Compound & Space group & Theory & Result \\
\hline
rhombohedral MgZnGa$_{3}$AlO$_{8}$ & R3m & SevenNet-l3i5+D3(BJ) (machine-learned potential) & unit cell volume (hexagonal axes) 433.9 Å³; number of formula units Z 3 \\
cubic LuIn & Pm-3m & r2SCAN+rVV10 & unit cell volume 48.60 Å³; number of formula units Z 1 \\
SrCaTa2O6 & P4/mmm & SevenNet-l3i5 (machine-learned potential) & unit cell volume (10 atoms) 132.4 Å³ \\
BaW24Al6B24 & P-42m & r²SCAN & unit cell volume (55 atoms) 642.4 Å³; volume per atom 11.68 Å³ \\
orthorhombic Li$_{2}$BaSi & Pmmn & PET-MAD-S 1.6 (machine-learned potential) & unit cell volume (Z = 2) 196.0 Å³; volume per atom 24.50 Å³ \\
orthorhombic Ca$_{2}$LaIr & Cmcm & vdW-DF-cx & unit cell volume (Z = 4) 478.4 Å³ \\
BiInSe2 & R3m & GGA-PBEsol & unit cell volume (hexagonal axes) 338.9 Å³; number of atoms in the cell 12 \\
β-gallium mononitride & - & r²SCAN & unit cell volume (Z = 4) 91.00 Å³ \\
monoclinic TiMoGeSi$_{3}$ & C2 & GGA-PBEsol & unit cell volume (Z = 2) 167.2 Å³; volume per atom 13.93 Å³ \\
tetragonal GaBP$_{2}$ & P-4m2 & DFT-LDA & unit cell volume 61.48 Å³; number of formula units Z 1 \\
orthorhombic Pt$_{2}$RhCoAl$_{4}$ & Cmmm & SevenNet-l3i5 (machine-learned potential) & unit cell volume 219.5 Å³; number of atoms in the cell 16 \\
triclinic Zn$_{30}$OTe$_{24}$S$_{5}$ & P1 & HSEsol & unit cell volume 1535 Å³; number of atoms in the cell 60 \\
Ag3O4 & P21/c & r²SCAN & unit cell volume 182.8 Å³; number of atoms in the cell 14; volume per atom 13.06 Å³ \\
Fe2Co2Pd & R3m & MACE-MPA-0 (machine-learned potential) & unit cell volume (hexagonal axes) 188.7 Å³; number of atoms in the cell 15 \\
NaH2PO4 & Fdd2 & r²SCAN & unit cell volume 622.4 Å³; number of atoms in the cell 64 \\
cubic thallium monofluoride (TlF) & Fm-3m & PET-MAD-S 1.6 (machine-learned potential) & unit cell volume 172.3 Å³; number of formula units Z 4; volume per atom 21.53 Å³ \\